DFT results

WC gives a (10-10)-oriented surface of AgNiSn2 (P-3m1, No. 164) (film thickness 10.8 Å) (remark: doubtful: the k-mesh, or the interpolation on it, may be too coarse) a density of states within about 0.2 eV of the Fermi level of 0.638 states/eV per atom. PBE gives CaF2-type Ga2Pt (+2% biaxial strain in (110), no Poisson relaxation) a density of states within about 0.2 eV of the Fermi level of 0.462 states/eV per atom, a mean Fermi velocity of 8.898 10⁵ m/s and a mean in-plane stress, positive in tension of 4.187 GPa. PBEsol predicts that CoPd (Pmm2, No. 25) (non-spin-polarized) has a density of states within about 0.2 eV of the Fermi level of 2.929 states/eV per atom and an energy relative to the ferromagnetic start of 404.5 meV per Co atom. LDA predicts that α-CTa2 (at a pressure of 9 GPa) has a density of states within about 0.2 eV of the Fermi level of 0.241 states/eV per atom.